First-principles data

AFQMC on the volume (against r2SCAN) gives tetragonal AgAl3As2Se2 [P-4m2, No. 115] a relative change in cell volume on going from DFT to auxiliary-field QMC of -0.5 %.